Compound  Symmetry  Functional  Result
KNiPS₄  #136  r2SCAN+rVV10  G-modulus 7.9 GPa; elastic modulus (E) 21.0 GPa; negative ratio of transverse to axial strain 0.33; crystal density 2.38 g/cm3; B 18.8 GPa; universal anisotropy index (5G_V/GR + KV/KR − 6) 5.9
AsPrTe  #62  r²SCAN  G-modulus 40 GPa; elastic modulus (E) 100 GPa
Ag₈Al₄Ga  #38  r²SCAN  G-modulus 35.8 GPa; elastic modulus (E) 96.3 GPa; negative ratio of transverse to axial strain 0.34; crystal density 7.96 g/cm3; B 102 GPa; universal anisotropy index (5G_V/GR + KV/KR − 6) 0.14
C₂CuTi₄  #63  r²SCAN  G-modulus 107 GPa; elastic modulus (E) 270 GPa; negative ratio of transverse to axial strain 0.26; crystal density 5.24 g/cm3; B 184 GPa; universal anisotropy index (5G_V/GR + KV/KR − 6) 0.20
Zr3Hg  Pm-3n  r²SCAN  G-modulus 63.4 GPa; elastic modulus (E) 160 GPa; negative ratio of transverse to axial strain 0.26; crystal density 9.04 g/cm3; B 110 GPa; universal anisotropy index (5G_V/GR + KV/KR − 6) 0.25
In₇LaMg₅  #44  r²SCAN  G-modulus 19.2 GPa; elastic modulus (E) 50.7 GPa; negative ratio of transverse to axial strain 0.32; crystal density 5.56 g/cm3; B 46.6 GPa; universal anisotropy index (5G_V/GR + KV/KR − 6) 0.40
Al₃Au₂La  #191  r²SCAN  G-modulus 54 GPa; elastic modulus (E) 138 GPa
Ba2Ag2TeSe2  C2/m  r2SCAN+rVV10  G-modulus 16.6 GPa; elastic modulus (E) 43.6 GPa; negative ratio of transverse to axial strain 0.32; crystal density 5.81 g/cm3; B 39.5 GPa; universal anisotropy index (5G_V/GR + KV/KR − 6) 1.1
AuCaScTe₃  #11  r2SCAN+rVV10  G-modulus 21.8 GPa; elastic modulus (E) 56.3 GPa; negative ratio of transverse to axial strain 0.29; crystal density 6.74 g/cm3; B 45.2 GPa; universal anisotropy index (5G_V/GR + KV/KR − 6) 0.52
Ca₃Ge₂P₄  #14  r2SCAN+rVV10  G-modulus 43 GPa; elastic modulus (E) 104 GPa
Ag₄Ca₃Sc  #123  r²SCAN  G-modulus 19.1 GPa; elastic modulus (E) 50.7 GPa; negative ratio of transverse to axial strain 0.32; crystal density 5.25 g/cm3; B 48.1 GPa; universal anisotropy index (5G_V/GR + KV/KR − 6) 0.19
CuTeY₂  #63  r2SCAN+rVV10  G-modulus 34 GPa; elastic modulus (E) 88 GPa